Compound; Symmetry; Theory; Remark; Result
Si5GeN8; #166; PET-MAD-S 1.6 (machine-learned potential); -; "cell volume (hexagonal axes) 357.0 Å³; number of formula units Z 3"
CaGeTe2; #227; vdW-DF3-opt2; -; "unit cell volume 1889 Å³; number of atoms in the cell 64"
La2OsZn; #225; r2SCAN+rVV10; -; "unit cell volume 378.7 Å³; number of atoms in the cell 16"
Li5BiO5; C2/m; MACE-MPA-0 (machine-learned potential); -; "conventional cell volume 244.4 Å³; number of formula units Z 2"
Cs2Au2I3Cl3; Fmm2; GGA-PBE; -; "unit cell volume 1568 Å³; number of formula units Z 4"
chalcopyrite ZnSiP2; I-42d; MACE-MPA-0 (machine-learned potential); -; "conventional cell volume 313.4 Å³; number of atoms in the cell 16; volume per atom 19.59 Å³"
TaMoC; C2/m; r²SCAN; -; unit-cell volume (12 atoms) 157.7 Å³
MgPd5P; P4/mmm; r²SCAN; -; "cell volume 105.5 Å³; number of formula units Z 1"
Na2Nb4O11; #5; r²SCAN; -; "cell volume V 870.4 Å³; number of formula units Z 4; volume per atom 12.80 Å³"
CoMg; #221; MACE-MPA-0 (machine-learned potential); -; "unit cell volume 28.48 Å³; number of atoms in the cell 2"
Sb2SO6; C2/c; r²SCAN; doubtful: two programs disagree under PBEsol; "conventional cell volume (36 atoms) 513.1 Å³; volume per atom 14.25 Å³"
ordered TlIn0.5Ga0.5F3; #225; GGA-PBEsol; -; "cell volume 699.6 Å³; number of atoms in the cell 40"
Te2Se; Pnnm; r2SCAN+rVV10; -; "cell volume V (Z = 2) 195.4 Å³; volume per atom 32.57 Å³"
K3Cu(CN)4; #161; r2SCAN+rVV10; -; "volume of the conventional unit cell (hexagonal axes) 1323 Å³; number of atoms in the cell 72; volume per atom 18.37 Å³"
ordered Sc1.5In0.5TiZnN; #69; GGA-PBEsol; -; "unit-cell volume 627.4 Å³; number of atoms in the cell 40"
C15 TiFe2; #227; r²SCAN; -; "cell volume 317.8 Å³; number of atoms in the cell 24; volume per atom 13.24 Å³"
AlBP2; P-4m2; PET-OMat-S (machine-learned potential); -; "cell volume V (Z = 1) 64.17 Å³; volume per atom 16.04 Å³"
P3NF6; #176; r2SCAN+D4; -; "cell volume 318.4 Å³; number of formula units Z 2; volume per atom 15.92 Å³"
TiNb3Al8; #99; r²SCAN; -; "unit-cell volume 959.4 Å³; number of atoms in the cell 60"
Ga5N4Sb; #160; GGA-PBEsol; -; "conventional cell volume (hexagonal axes) 425.6 Å³; number of atoms in the cell 30"
ordered Ba0.5Sr0.5TiO3; #225; revPBE+D3; -; "unit cell volume 494.4 Å³; number of atoms in the cell 40"
Sn2SSe; R-3m; LDA; -; "volume of the conventional unit cell (hexagonal axes) 292.3 Å³; number of atoms in the cell 12; volume per atom 24.36 Å³"
Co4GaSe8; #216; r²SCAN; -; "unit cell volume 1015 Å³; number of formula units Z 4"
Mn2Hf2ZrS8; #5; HSE; -; "unit-cell volume 565.3 Å³; number of formula units Z 2; volume per atom 21.74 Å³"
TmMgSn; #139; r²SCAN; -; unit-cell volume (Z = 4) 296.2 Å³
SiO2; #155; non-SCC DFTB (tight binding); -; "unit cell volume (hexagonal axes) 408.3 Å³; number of formula units Z 9"
WN; #186; LDA; -; "volume of the conventional unit cell 45.11 Å³; number of formula units Z 2; volume per atom 11.28 Å³"
BaScP; #129; r²SCAN; -; "unit cell volume 193.7 Å³; number of formula units Z 2; volume per atom 32.29 Å³"
Ti2Mo2CN; #44; r2SCAN+SOC; -; "conventional cell volume (12 atoms) 149.6 Å³; volume per atom 12.47 Å³"
AuAs; P4/nmm; rev-vdW-DF2; -; "volume of the conventional unit cell 78.35 Å³; number of atoms in the cell 4"
CaLa2ZrO6; #14; GGA-PBEsol; -; unit cell volume (20 atoms) 286.1 Å³
2H-WTe2; -; rev-vdW-DF2; -; unit cell volume (Z = 2) 154.1 Å³